Computed values

| compound | space group | method | remark | DOS near EF (about ±0.4 eV) [states/eV per atom] |
|---|---|---|---|---|
| BaSrGa6Al2 | #99 | r2SCAN meta-GGA | doubtful | 0.275 |